Calculated properties

| Compound | Symmetry | Theory | Result |
|---|---|---|---|
| rhombohedral Be2CdZn2S5 | R3m | r2SCAN meta-GGA | volume of the unit cell (hexagonal axes) 555.3 Å³; number of atoms in the cell 30 |
| tetragonal K2PbF2I4 | I4/mmm | SevenNet-l3i5 (machine-learned potential) | volume of the unit cell (Z = 2) 645.3 Å³ |
| tetragonal Mg2Mn4As3 | P4/nmm | r2SCAN meta-GGA | volume of the unit cell 304.9 Å³; number of formula units Z 2; volume per atom 16.94 Å³ |
| rhombohedral SrCa2Ag2Sn2 | R-3m | r2SCAN meta-GGA | volume of the unit cell (hexagonal axes) 600.2 Å³; number of atoms in the cell 21; volume per atom 28.58 Å³ |
| InGa3AlAs5 | R3m | PET-OMAD-S (machine-learned potential) | volume of the unit cell (hexagonal axes) 715.7 Å³; number of formula units Z 3; volume per atom 23.86 Å³ |
| GaAlN2 | P3m1 | r2SCAN meta-GGA | volume of the unit cell 43.69 Å³; number of formula units Z 1 |
| tetragonal Rb2PdH2 | I4/mmm | AM05 | volume of the unit cell (10 atoms) 238.1 Å³ |
| Cu4AuSn | C2 | HISS | volume of the unit cell 173.9 Å³; number of atoms in the cell 12 |